First-principles data

Within r²SCAN, LuSH [No. 187] is found to have a unit cell volume of 41.96 Å³, a number of formula units Z of 1 and a volume per atom of 13.99 Å³.

B2 MgAg [Pm-3m] was studied in r²SCAN, where its cell volume equals 35.92 Å³ and its number of atoms in the cell equals 2.

GeIrF₆ [No. 148] was studied in SevenNet-l3i5 (machine-learned potential), where its unit cell volume (hexagonal axes) equals 305.3 Å³ and its number of formula units Z equals 3.

WRh₂Cu [No. 47] was studied in SOGGA11, where its cell volume V (4 atoms) equals 56.50 Å³ and its volume per atom equals 14.12 Å³.

CsZnSbCl6 [P312] was studied in PBEsol, where its cell volume (9 atoms) equals 294.4 Å³.

V2RhGa [I4/mmm] was studied in PET-OMat-S (machine-learned potential), where its unit cell volume (Z = 4) equals 220.0 Å³.

Tl₂Ba₂GeSe₅ [No. 4] was studied in r²SCAN, where its volume of the unit cell (Z = 2) equals 701.8 Å³.

Within rVV10, RuTlOCl₄ [No. 12] is found to have a unit cell volume (Z = 2) of 303.6 Å³.

Within PBEsol, Ba₅Cl₂Br₈ [No. 85] is found to have a cell volume of 1013 Å³ and a number of formula units Z of 2.

WV5N3 [P3m1] was studied in r²SCAN, where its cell volume V (9 atoms) equals 96.51 Å³.

ε-TeI₄ was studied in PBEsol, where its unit-cell volume (80 atoms) equals 3290 Å³ and its volume per atom equals 41.13 Å³.

Within PET-MAD-S 1.6+D3(BJ) (machine-learned potential), Ga₂Se₅ [No. 12] is found to have a volume of the unit cell (14 atoms) of 347.8 Å³.

Sr₂HfTiO₆ [No. 155] was studied in r²SCAN, where its cell volume (hexagonal axes) equals 769.8 Å³, its number of formula units Z equals 6 and its volume per atom equals 12.83 Å³.

Sn5Ge2Si3 [R3m] was studied in AM05, where its cell volume V (hexagonal axes, 30 atoms) equals 836.7 Å³.

Within r²SCAN, Y3Pd7Si4 [C2/m] is found to have a unit cell volume of 476.6 Å³ and a number of atoms in the cell of 28.

Within PBEsol, TiIr₂ [No. 63] is found to have a cell volume of 172.4 Å³ and a number of atoms in the cell of 12.